Computed values

WRhPt (Imm2) by DFT-r2SCAN -> shear modulus 153 GPa, Young's modulus 394 GPa, Poisson ratio 0.29, density 18.1 g/cm³, hydrostatic bulk modulus 312 GPa, universal anisotropy index 0.71